Crystal & Space group & Functional & Result \\
\hline
TaTi$_2$Mo$_3$Al$_2$ & C2 & SevenNet-l3i5 (machine-learned potential) & cell volume V 253.6 Å³; number of formula units Z 2 \\
MnFeCo & I4mm & MEAM (force field) & cell volume V 69.66 Å³; number of atoms in the cell 6 \\
Co$_4$ZnSi$_3$ & R3 & DFT (r2SCAN) & unit cell volume (hexagonal axes, 24 atoms) 263.3 Å³; volume per atom 10.97 Å³ \\
Ca$_3$MgIr$_4$Ge$_{12}$ & Pm$\bar{3}$n & DFT (r2SCAN) & cell volume V 734.8 Å³; number of atoms in the cell 40; volume per atom 18.37 Å³ \\
TiIrO$_4$ & Cmmm & CHGNet 0.3.0 (machine-learned potential) & unit-cell volume 131.9 Å³; number of formula units Z 2 \\
Sc$_2$Zr$_2$MoTc$_7$ & R3m & DFT (r2SCAN) & unit cell volume (hexagonal axes, 36 atoms) 613.8 Å³; volume per atom 17.05 Å³ \\
LiNbO3-type MgTiO$_3$ & - & rSCAN & cell volume V (hexagonal axes) 303.9 Å³; number of atoms in the cell 30 \\
WReS$_2$Te$_2$ & P$\bar{6}$m2 & PBE+D3(BJ) & unit-cell volume (6 atoms) 119.5 Å³ \\
In2SiGeO7 & Imma & DFT (r2SCAN) & cell volume V 440.8 Å³; number of atoms in the cell 44 \\
Y2Zn16In & R3m & DFT (r2SCAN) & unit cell volume (hexagonal axes, Z = 3) 906.3 Å³; volume per atom 15.90 Å³ \\
Sc$_2$PdCu$_2$ & I4/mmm & SevenNet-l3i5 (machine-learned potential) & volume of the conventional unit cell 164.3 Å³; number of formula units Z 2 \\
La$_4$O$_4$TeS & Cmmm & r2SCAN+D4 & conventional cell volume (Z = 2) 420.5 Å³ \\
BaSrPbO4 & Cmcm & DFT (r2SCAN) & cell volume (Z = 4) 476.0 Å³ \\
greenockite (CdS) & - & DFT-PBEsol & volume of the conventional unit cell 99.48 Å³; number of formula units Z 2 \\
Lu$_3$H$_2$O$_3$F & P4$_2$mc & r2SCAN+rVV10 & cell volume V (18 atoms) 208.6 Å³ \\
Ag$_3$F$_8$ & P$\bar{1}$ & DFT (r2SCAN) & volume of the conventional unit cell (Z = 1) 155.5 Å³; volume per atom 14.14 Å³ \\
Cs$_2$Pb$_2$Se$_3$ & C2/c & r2SCAN+rVV10 & unit cell volume 1018 Å³; number of atoms in the cell 28 \\
TiWInC & P-6m2 & r2SCAN+SOC & cell volume 116.7 Å³; number of formula units Z 2 \\
CrPt & P4/mmm & DFT (r2SCAN) & conventional cell volume (Z = 1) 28.86 Å³ \\
SrIrAs & I41md & DFT (r2SCAN) & unit cell volume 271.9 Å³; number of formula units Z 4; volume per atom 22.66 Å³ \\
NaCaP & P4/nmm & hybrid DFT (HSE06) & volume of the unit cell (6 atoms) 170.7 Å³ \\
UNiPt$_4$ & F$\bar{4}$3m & DFT-PBEsol & unit cell volume (24 atoms) 396.0 Å³ \\
Ti$_2$NbTl & Cmcm & DFT (r2SCAN) & conventional cell volume (16 atoms) 292.2 Å³ \\
TaWN$_2$ & P3m1 & PET-OMat-S (machine-learned potential) & cell volume (4 atoms) 50.27 Å³ \\